formula	symmetry	theory	result
orthorhombic Sc2 Zn1	Pnma, orthorhombic	r2SCAN	energy above hull 0.0 meV/atom; cohesive energy 3.47 eV/atom; states at Fermi level 0.37 per eV per atom; unenhanced Sommerfeld coefficient 2.64 mJ/(mol K²); density 4.21 g/cm³
orthorhombic Co5 Fe1 Pt6	Immm, orthorhombic	r2SCAN	energy above hull 11 meV/atom; cohesive energy 5.38 eV/atom; states at Fermi level 0.71 per eV per atom; unenhanced Sommerfeld coefficient 20.3 mJ/(mol K²); density 15.61 g/cm³; formation energy with spin-orbit coupling -0.171 eV/atom
BaLa2Co3O9	Cm	r2SCAN+U	energy above hull 50 meV/atom; states at Fermi level 0.07 per eV per atom; unenhanced Sommerfeld coefficient 2.6 mJ/(mol K²); density 6.94 g/cm³
tetragonal In1 Sr1 Y1	I4/mmm, tetragonal	r2SCAN	energy above hull 63 meV/atom; cohesive energy 3.19 eV/atom; states at Fermi level 0.24 per eV per atom; unenhanced Sommerfeld coefficient 1.68 mJ/(mol K²); density 4.50 g/cm³
monoclinic Pt2 Sn1 Sr2	C2/c, monoclinic	r2SCAN	energy above hull 0.0 meV/atom; cohesive energy 4.60 eV/atom; states at Fermi level 0.52 per eV per atom; unenhanced Sommerfeld coefficient 6.10 mJ/(mol K²); density 9.06 g/cm³; formation energy with spin-orbit coupling -0.923 eV/atom
cubic Ba2 Ir1 Nd1 O6	Fm$\bar{3}$m, cubic	r2SCAN	energy above hull 0.0 meV/atom; states at Fermi level 0.30 per eV per atom; unenhanced Sommerfeld coefficient 7.0 mJ/(mol K²); density 7.60 g/cm³; net moment without 4f moments 2 μB per formula unit; formation energy with spin-orbit coupling -2.531 eV/atom
orthorhombic Cu2 Ge2 La3 Ni2 Si2	Immm, orthorhombic	r2SCAN	energy above hull 59 meV/atom; cohesive energy 4.88 eV/atom; states at Fermi level 0.53 per eV per atom; unenhanced Sommerfeld coefficient 13.8 mJ/(mol K²); density 6.73 g/cm³
orthorhombic Ba3 Fe1 S5	Pnma, orthorhombic	r2SCAN+rVV10	energy above hull 16 meV/atom; cohesive energy 4.81 eV/atom; states at Fermi level 0.24 per eV per atom; unenhanced Sommerfeld coefficient 5.13 mJ/(mol K²); density 4.34 g/cm³